{"compound": "tetragonal PbPr2Sc2O7", "space_group": "I4/mmm, no. 139", "method": "PET-OMat-S (machine-learned potential)", "unit cell volume (24 atoms) [Å³]": 345.9}
{"compound": "CoPt2NiAl4", "space_group": "Cmmm", "method": "r2SCAN", "volume of the conventional unit cell [Å³]": 207.2, "number of formula units Z": 2}
{"compound": "orthorhombic CoTeMoO6", "space_group": "P2_12_12, no. 18", "method": "rVV10", "remark": "not the ground state", "volume of the conventional unit cell [Å³]": 239.5, "number of formula units Z": 2}
{"compound": "Mg6TeSe5", "space_group": "P31m", "method": "r²SCAN+D3(BJ)", "volume of the conventional unit cell (Z = 1) [Å³]": 322.2}
{"compound": "Zr2Co12P7", "space_group": "P-6", "method": "r2SCAN", "conventional cell volume (21 atoms) [Å³]": 239.4, "volume per atom [Å³]": 11.40}
{"compound": "trigonal Cs2Ga2O(BO3)2", "space_group": "P321, no. 150", "method": "r2SCAN", "volume of the unit cell [Å³]": 640.4, "number of formula units Z": 3}
{"compound": "tetragonal Hf4PdAl", "space_group": "I422, no. 97", "method": "r2SCAN", "unit cell volume (Z = 2) [Å³]": 237.5}
{"compound": "Ag2HgSiTeS3", "space_group": "Cm", "method": "r²SCAN+rVV10", "unit cell volume [Å³]": 379.8, "number of atoms in the cell": 16}
{"compound": "rhombohedral Ta2SiC", "space_group": "R-3m, no. 166", "method": "PBEsol", "conventional cell volume (hexagonal axes, 12 atoms) [Å³]": 165.5}
{"compound": "HfRhGe", "space_group": "P-62m", "method": "PET-OMat-S (machine-learned potential)", "unit cell volume [Å³]": 149.4, "number of atoms in the cell": 9, "volume per atom [Å³]": 16.60}
{"compound": "triclinic C14Cl10", "space_group": "P-1, no. 2", "method": "r²SCAN+rVV10", "volume of the unit cell (Z = 2) [Å³]": 800.2}
{"compound": "K2O", "space_group": "Pnma", "method": "PET-MAD-S 1.6 (machine-learned potential)", "unit cell volume [Å³]": 239.6, "number of atoms in the cell": 12}
{"compound": "YRh6Ge4", "space_group": "P-6m2", "method": "r2SCAN", "conventional cell volume (11 atoms) [Å³]": 169.0, "volume per atom [Å³]": 15.36}
{"compound": "trigonal Hf2ZrC2N", "space_group": "P-3m1, no. 164", "method": "PBEsol", "unit cell volume (6 atoms) [Å³]": 72.78, "volume per atom [Å³]": 12.13}
{"compound": "KYTe4", "space_group": "P4/nbm", "method": "LDA", "conventional cell volume (Z = 2) [Å³]": 383.2}
{"compound": "AcAg2BSe3S", "space_group": "P1", "method": "HSE06", "cell volume V [Å³]": 178.6, "number of formula units Z": 1, "volume per atom [Å³]": 22.32}
{"compound": "trigonal VZr7N8", "space_group": "P-3m1, no. 164", "method": "PBEsol", "cell volume V [Å³]": 190.3, "number of formula units Z": 1, "volume per atom [Å³]": 11.89}
{"compound": "rhombohedral Ca2BiSbO6", "space_group": "R-3, no. 148", "method": "PBEsol+D3(BJ)", "volume of the unit cell (hexagonal axes) [Å³]": 413.0, "number of formula units Z": 3}
{"compound": "cubic Ca4CdAg3", "space_group": "Im-3m, no. 229", "method": "HSE06", "volume of the conventional unit cell [Å³]": 431.7, "number of atoms in the cell": 16}
{"compound": "La5InSe4", "space_group": "I4/m", "method": "r2SCAN", "unit-cell volume (Z = 2) [Å³]": 599.2, "volume per atom [Å³]": 29.96}
{"compound": "tetragonal FeCo2InN", "space_group": "P4/mmm, no. 123", "method": "AM05", "volume of the conventional unit cell [Å³]": 54.73, "number of atoms in the cell": 5}
{"compound": "tetragonal Sc2RuBe", "space_group": "P4/mmm, no. 123", "method": "PBEsol", "conventional cell volume (4 atoms) [Å³]": 63.44}
{"compound": "Ru", "space_group": "Fm-3m", "method": "LAK", "unit cell volume (4 atoms) [Å³]": 56.57}
{"compound": "orthorhombic HfTi3Si2Ge2", "space_group": "Pmmm, no. 47", "method": "PBE", "unit-cell volume [Å³]": 129.8, "number of atoms in the cell": 8}